DFT results

According to r2SCAN+U, Cu<sub>3</sub>Mo<sub>4</sub>O<sub>12</sub> (R-3) has an elastic tensor component C<sub>11</sub> of 341 GPa, an elastic tensor component C<sub>12</sub> of 148 GPa, an elastic tensor component C<sub>13</sub> of 170 GPa, an elastic tensor component C<sub>33</sub> of 338 GPa, an elastic tensor component C<sub>44</sub> of 127 GPa and an elastic tensor component C<sub>14</sub> of -37.3 GPa.
At the rVV10 level, molybdenum tetrabromide (MoBr<sub>4</sub>) (C2/m) (+0.8% uniaxial strain along [001]) shows a theoretical band gap of 0.00 eV.
According to r2SCAN meta-GGA, Sc<sub>6</sub>IrGa<sub>5</sub> (Cmmm) has a L* of 79, an a* (CIELAB colour) of 1, a CIELAB b* of 3 and a C* (CIELAB color) of 3.
According to HSE06 hybrid DFT, a Zn vacancy defect in orthorhombic zinc silicon nitride (remark: further charges may be stable) has a spectral width of the emission at T = 300 K (e⁻ capture, initial q = -1) of 0.64 eV.
According to HSE06 hybrid DFT, SrAgZn<sub>2</sub>Al (Imm2) has a theoretical band gap of 0.00 eV.
According to r2SCAN meta-GGA, Ti3B3N (Cmcm) has a mean Bader atomic volume of titanium of 8.6 Å³, a mean Bader atomic volume of boron of 9.4 Å³ and a mean Bader atomic volume of nitrogen of 11.8 Å³.
At the r2SCAN shifted to the HSE06 gap level, Sr<sub>2</sub>CuUS<sub>5</sub> (Cmc2<sub>1</sub>) shows a n(0) of 2.58, a high-frequency relative permittivity of 6.63, a RI at 589 nm of 2.73, a long-wavelength Δn of 0.269, a birefringence value (Δn) at λ = 589 nm of 0.374 and an absorption threshold for vertical transitions at α = 1 μm⁻¹ of 1.18 eV.
At the r2SCAN with HSE06 band edges level, Al incorporated on the Si sublattice in wurtzite-stannite Ag<sub>2</sub>ZnSiS<sub>4</sub> shows an unpaired-spin count for q = 0 of 1 and an unpaired-spin count for q = -1 of 0.00.
According to r2SCAN meta-GGA, Nb<sub>3</sub>MnRh<sub>4</sub> (Pmma) has a magnetic moment of 0.00 μB/atom.
At the r2SCAN meta-GGA level, ordered CuIn<sub>0.5</sub>Ga<sub>0.5</sub>S<sub>2</sub> (I-42m) shows a harmonic mean of the directional hole effective masses of 0.362 mₑ.
According to r2SCAN+rVV10, P63/mmc MnTe(10-12) on R-3c Al2O3(0001), fit 2 has a work of separation of 0.934 J/m2, a shortest distance across the interface of 2.11 Å and an interface dipole of 0.461 eV.
At the r2SCAN meta-GGA level, Pd2Au (I4/mmm) shows an average DOS within approximately ±0.4 eV of the Fermi level of 1.173 states/eV per atom.